Calculated properties

Calculations on Rb2K3US6 (space group C2/m) with r2SCAN+rVV10 yield an electron occupation of the 4p subshell per rubidium atom of 6.0, a mean energy of the filled rubidium 4p states measured from the Fermi level of -9.81 eV, an electron occupation of the 3p subshell per potassium atom of 6.0, a mean energy of the filled potassium 3p states measured from the Fermi level of -12.97 eV, an electron occupation of the 6d subshell per uranium atom of 2.9 and an electron occupation of the 5f subshell per uranium atom of 2.8.
Calculations on Sr2ZnPoO6 (space group C2/m) with r2SCAN + SOC yield a spin-splitting energy ΔE (VB) of 0.00 meV, a k-linear spin-splitting coefficient of the valence band of 0.00 eV Å, a conduction band spin-splitting energy of 0.00 meV and a conduction-band spin-splitting constant α of 0.00 eV Å.
Calculations on C6H4B2O4 (space group Pbca) with r2SCAN+rVV10 yield a NN C–H separation of 1.08 Å, a NN H–B separation of 1.18 Å and a NN C–O separation of 1.37 Å.
With r2SCAN shifted to the HSE06 gap, we obtain for ZnInON (space group Pmc21) a calculated energy difference ΔE (absorption onset minus band gap) of 0.02 eV, an optical absorption edge at 10 μm⁻¹ (direct transitions only) of 2.13 eV, an optical absorption coefficient for vertical transitions at a wavelength of 589 nm of 9.8 per μm and a η_max of an ideal 0.5 μm thick solar cell (direct transitions only) of 32.8 %.
With r2SCAN+rVV10, we obtain for Rh (111)/Li2O (110) (remark: this method failed a lab check: a work of adhesion's change between two substrates) a reversible work per unit area to separate the interface into two free surfaces of 1.49 J m⁻², a work of adhesion W_ad (at most 2γ_metal) of 1.49 J m⁻² and a Young–Dupré contact angle of 116 deg.
Calculations on V_Ta in γ-TaON (4i site, fractional coordinates 0.19, 0, 0.8, growth regime where this defect forms most readily) with r2SCAN with HSE06 band edges yield a defect formation energy E^f for a mid-gap Fermi level of 7.02 eV.
With r2SCAN, we obtain for Sc5Ru4Al (space group P4/mmm) a mean atoms-in-molecules (AIM) basin volume for Sc of 10.4 Å^3, a mean atoms-in-molecules (AIM) basin volume for Ru of 23.4 Å^3 and a mean atoms-in-molecules (AIM) basin volume for Al of 23.9 Å^3.
Calculations on a cubic ScAl3 (111)/rhombohedral ZnGeO3 (0001) junction with r2SCAN+rVV10 (remark: this method failed a lab check: work of separation) yield a work per unit area to separate the interface into two free surfaces of 1.12 J m⁻².
With r2SCAN+rVV10, we obtain for amorphous 85.1HfO2·10.3Al2O3·4.6La2O3 (remark: a learned potential made the glass) a Cahill-Pohl minimum thermal conductivity at 300 K of 0.92 W m-1 K-1, a Cahill-Pohl minimum thermal conductivity at high temperature of 1.0 W m-1 K-1, a longitudinal sound velocity v_l of 4.81 km/s and a transverse sound velocity of 2.51 km/s.
With r2SCAN+rVV10, we obtain for Ag3NbSe2S2 (space group Cmm2) an elastic stiffness C44 of 6.5 GPa, an elastic stiffness C55 of 6.0 GPa and an elastic stiffness C66 of 22.3 GPa.
With r2SCAN, we obtain for Ca2Ru2O7 (space group Fd-3m) a rate of change of the top mode's frequency with pressure of 6.4 cm-1/GPa, a Grüneisen parameter of the highest-frequency mode of 1.41, a lowest mode Grüneisen parameter γ_i, excluding modes below 50 cm-1 of 0.28 and a bulk modulus of 168 GPa.
Calculations on Ti2Ni3Rh3 (space group Pmmm) with r2SCAN yield a shortest Ni–Ni distance of 2.57 Å, a NN Ni–Rh separation of 2.59 Å and a NN Ti–Rh separation of 2.59 Å.